First-principles data

Formula	Symmetry	Method	Plasma frequency [eV]	Rms Fermi velocity [×10⁵ m/s]	Resistivity times mean free path [×10⁻¹⁶ Ω m²]	Lowest plasma frequency [eV]	Highest plasma frequency [eV]	Resistivity times mean free path along best axis [×10⁻¹⁶ Ω m²]
Au2ZnGa8	C2/m	r2SCAN	5.68	8.76	14.2	5.06	6.26	11.7
Pd5Bi2Sb2	C2/m	r2SCAN	4.73	6.29	14.7	4.32	5.08	13.7
La2CeCuS5	Cmc21	r2SCAN	0.91	1.41	190	0.68	1.02	132
ReAl6	Cmcm	r2SCAN	3.20	5.63	29.0	2.44	3.58	22.0
La8NiSn2	C2/m	r2SCAN	1.93	2.37	34.0	1.48	2.28	26.0
La5Sn3C	P63/mcm	r2SCAN	1.14	1.45	61.0	0.83	1.60	33.0
Sr3Fe2TiO9	P4/mmm	r²SCAN+U	2.26	5.91	61.7	1.23	2.62	48.2
Ba3Rh2In4	C2/m	r2SCAN	2.51	3.25	28.8	1.88	2.99	21.6